{"compound": "Mg2Zn2SeTe3", "space_group": "P-4m2", "method": "HSE", "conventional cell volume [Å³]": 237.4, "number of formula units Z": 1}
{"compound": "fluorite-type PtSn2", "space_group": "Fm-3m", "method": "PW91", "unit-cell volume (Z = 4) [Å³]": 282.5, "volume per atom [Å³]": 23.54}
{"compound": "Li2WPd9", "space_group": "#123", "method": "GGA-PBEsol", "cell volume (Z = 1) [Å³]": 170.8}
{"compound": "NaMn(CO3)2", "space_group": "#2", "method": "r2SCAN+U", "volume of the conventional unit cell [Å³]": 104.3, "number of formula units Z": 1}
{"compound": "Ti3C", "space_group": "Fddd", "method": "r²SCAN", "unit-cell volume [Å³]": 932.5, "number of formula units Z": 16}
{"compound": "fluorite-type praseodymium dihydride", "method": "MS2", "unit cell volume [Å³]": 167.8, "number of formula units Z": 4}
{"compound": "MgIr4Ge6", "space_group": "I-42m", "method": "r²SCAN", "cell volume V (Z = 2) [Å³]": 381.3}
{"compound": "LiHF2", "space_group": "I4/mcm", "method": "GGA-PBEsol", "unit cell volume [Å³]": 123.2, "number of atoms in the cell": 16}
{"compound": "Ti2Ta3Si4", "space_group": "#14", "method": "GGA-PBEsol", "volume of the unit cell (Z = 2) [Å³]": 276.8, "volume per atom [Å³]": 15.38}
{"compound": "Mg8Pd2Ag4SnSi", "space_group": "#12", "method": "PET-MAD-S 1.6 (machine-learned potential)", "cell volume V [Å³]": 571.4, "number of formula units Z": 2, "volume per atom [Å³]": 17.86}
{"compound": "La2FeRh3As4", "space_group": "#115", "method": "r²SCAN", "unit cell volume (10 atoms) [Å³]": 186.5, "volume per atom [Å³]": 18.65}
{"compound": "Nb2Zn", "space_group": "#129", "method": "r²SCAN", "cell volume V [Å³]": 102.1, "number of atoms in the cell": 6, "volume per atom [Å³]": 17.02}
{"compound": "SnZnGe2N4", "space_group": "#8", "method": "GGA-PBEsol", "unit-cell volume [Å³]": 213.3, "number of formula units Z": 2}
{"compound": "Ge3Si3N8", "space_group": "#166", "method": "LDA", "cell volume V (hexagonal axes) [Å³]": 381.1, "number of formula units Z": 3}
{"compound": "germanous oxide", "space_group": "#62", "method": "rev-vdW-DF2", "unit cell volume (Z = 4) [Å³]": 128.8}
{"compound": "ScZrRuIr", "space_group": "#216", "method": "PET-OMat-S (machine-learned potential)", "volume of the unit cell [Å³]": 275.5, "number of atoms in the cell": 16, "volume per atom [Å³]": 17.22}
{"compound": "ScAlTiO5", "space_group": "#38", "method": "r²SCAN", "unit cell volume (Z = 4) [Å³]": 361.3}
{"compound": "SnPb5SeTe3S2", "space_group": "#6", "method": "HSE", "unit cell volume (Z = 1) [Å³]": 387.5}
{"compound": "AuCrO2", "space_group": "#166", "method": "r2SCAN+U", "volume of the unit cell (hexagonal axes) [Å³]": 144.7, "number of atoms in the cell": 12, "volume per atom [Å³]": 12.06}
{"compound": "BaAu2GeTe4", "space_group": "#23", "method": "r²SCAN", "unit-cell volume [Å³]": 546.5, "number of formula units Z": 2, "volume per atom [Å³]": 34.16}
{"compound": "HfZr2BC", "space_group": "#15", "method": "PET-OMAD-S (machine-learned potential)", "unit cell volume (Z = 4) [Å³]": 318.2, "volume per atom [Å³]": 15.91}
{"compound": "Ta3NbCN3", "space_group": "#8", "method": "GGA-PBE", "unit-cell volume [Å³]": 212.8, "number of formula units Z": 2}
{"compound": "V3Fe", "space_group": "#123", "method": "MACE-MPA-0 (machine-learned potential)", "unit cell volume [Å³]": 50.74, "number of formula units Z": 1}
{"compound": "GaAlAs2", "space_group": "P3m1", "method": "GGA-PBEsol", "unit cell volume (4 atoms) [Å³]": 91.22, "volume per atom [Å³]": 22.81}
{"compound": "YCu4Al2", "space_group": "#139", "method": "r²SCAN", "unit cell volume [Å³]": 206.2, "number of atoms in the cell": 14}
{"compound": "CdCuGa4O8", "space_group": "#216", "method": "MACE-MPA-0 (machine-learned potential)", "volume of the unit cell [Å³]": 637.2, "number of atoms in the cell": 56, "volume per atom [Å³]": 11.38}
{"compound": "HfMnCoRh", "space_group": "#216", "method": "HSE", "unit cell volume (Z = 4) [Å³]": 244.9, "volume per atom [Å³]": 15.30}
{"compound": "Ni3RhSi8", "space_group": "Pm-3m", "method": "GGA-PBEsol", "unit-cell volume [Å³]": 161.2, "number of formula units Z": 1}
{"compound": "ordered ZnS0.75Te0.25", "space_group": "#121", "method": "vdW-DF3-opt1", "cell volume V [Å³]": 340.8, "number of atoms in the cell": 16, "volume per atom [Å³]": 21.30}
{"compound": "InBP2", "space_group": "#160", "method": "PET-OMAD-S (machine-learned potential)", "unit-cell volume (hexagonal axes) [Å³]": 212.8, "number of formula units Z": 3, "volume per atom [Å³]": 17.73}
{"compound": "ZnHg2TeSSe", "space_group": "#4", "method": "r²SCAN", "conventional cell volume (Z = 2) [Å³]": 331.5}
{"compound": "ZrSi2O6", "space_group": "#21", "method": "GGA-PBEsol", "unit cell volume (18 atoms) [Å³]": 308.3}